Simulation summary

Formula; Symmetry; Case; Method; Ge–neighbour distance averaged over the 6 closest atoms [Å]
ordered Sn0.5Ge0.5O2; Cmmm; (1,1) superlattice; hybrid DFT (HSE06); 1.914